DFT results

According to hybrid DFT (HSE06), RhSn2 (space group Fm-3m) has a cell volume V (Z = 4) of 252.2 Å³ and a volume per atom of 21.02 Å³.
At the vdW-DF3-opt1 level, NiSi3Zr2 (space group #194) shows a cell volume V of 174.9 Å³ and a number of formula units Z of 2.
According to DFT (r2SCAN), Ge2Pt2Zn (space group #164) has a cell volume V (5 atoms) of 83.95 Å³.
According to DFT (r2SCAN), GaGeSc2 (space group #38) has a cell volume V (8 atoms) of 155.5 Å³.
According to B3LYP, MnO4V2 (space group #227) has a cell volume V (Z = 8) of 631.1 Å³.
According to PET-MAD-S 1.6 (machine-learned potential), BaS6SnSr4 (space group #12) has a cell volume V (Z = 2) of 673.4 Å³.
At the SCAN+rVV10 level, MoTaTiW (space group #99) shows a cell volume V of 63.93 Å³ and a number of atoms in the cell of 4.
According to DFT (r2SCAN), BaCa2Mg (space group #123) has a cell volume V (Z = 1) of 170.1 Å³.
According to r2SCAN+U, Fe4O5 (space group I4/m) has a cell volume V (18 atoms) of 184.9 Å³.
At the DFT (r2SCAN) level, AgRbS3Zr (space group #11) shows a cell volume V of 299.0 Å³ and a number of formula units Z of 2.
At the DFT (r2SCAN) level, Bi4Na2O7 (space group #15) shows a cell volume V (Z = 4) of 999.4 Å³.
At the DFT (r2SCAN) level, Cu4Zn2Ge2SeS3Te4 (space group Cm) shows a cell volume V of 738.7 Å³ and a number of formula units Z of 2.
According to r2SCAN+rVV10, Ta3Te4 (space group #176) has a cell volume V of 359.7 Å³ and a number of atoms in the cell of 14.
At the PBE+U level, O4SiSn (space group #31) shows a cell volume V of 122.8 Å³ and a number of formula units Z of 2.
At the DFT (r2SCAN) level, LuCo2B2C (space group I4/mmm) shows a cell volume V of 124.6 Å³, a number of formula units Z of 2 and a volume per atom of 10.38 Å³.
At the DFT-PBEsol level, ordered Hf0.5Ti0.5NbC2 (space group #12) shows a cell volume V (16 atoms) of 176.9 Å³ and a volume per atom of 11.05 Å³.
At the r2SCANh level, vanadia (space group #14) shows a cell volume V of 375.2 Å³ and a number of atoms in the cell of 28.
At the DFT (r2SCAN) level, lithium nitridoferrate(III) (space group #72) shows a cell volume V (24 atoms) of 220.1 Å³.
According to r2SCAN+D3(BJ), C6H4ClNO2 (space group #1) has a cell volume V (14 atoms) of 151.8 Å³.
According to PET-OMAD-S (machine-learned potential), SrAu2Al3 (space group P6/mmm) has a cell volume V (6 atoms) of 116.7 Å³ and a volume per atom of 19.45 Å³.
At the PBEsol+D3 level, perovskite potassium trifluoromagnesate shows a cell volume V of 63.25 Å³ and a number of atoms in the cell of 5.
According to rSCAN, Al2BaO6Zr (space group #123) has a cell volume V of 104.2 Å³ and a number of formula units Z of 1.
At the DFT-PBE level, GeTe2Zn (space group #140) shows a cell volume V of 438.4 Å³ and a number of formula units Z of 4.
According to DFT (r2SCAN), manganese monoarsenide (space group #62) (remark: doubtful: this method may have relaxed the cell to another structure than the given one) has a cell volume V (Z = 4) of 138.9 Å³.
According to DFT (r2SCAN), Au3PdSc2 (space group #99) has a cell volume V of 107.7 Å³ and a number of atoms in the cell of 6.
According to DFT (r2SCAN), In5Ga3 (space group Cmmm) has a cell volume V of 370.9 Å³ and a number of formula units Z of 2.
According to r2SCAN+rVV10, ordered ZrBr1.5Cl1.5 (space group #59) has a cell volume V (16 atoms) of 460.2 Å³.
According to PET-OMat-S (machine-learned potential), N8SiZr5 (space group #216) has a cell volume V of 720.6 Å³, a number of formula units Z of 4 and a volume per atom of 12.87 Å³.
According to SevenNet-l3i5 (machine-learned potential), In2N4ScY (space group #119) has a cell volume V of 211.5 Å³ and a number of atoms in the cell of 16.
At the DFT (r2SCAN) level, NiO48P16Sn4Zn3 (space group #1) shows a cell volume V (Z = 1) of 1022 Å³.
At the DFT (r2SCAN) level, Ba9Ge4O (space group #87) shows a cell volume V of 1018 Å³ and a number of formula units Z of 2.
According to DFT-PBE, AlGa3AsP3 (space group R3m) has a cell volume V (hexagonal axes) of 524.4 Å³ and a number of formula units Z of 3.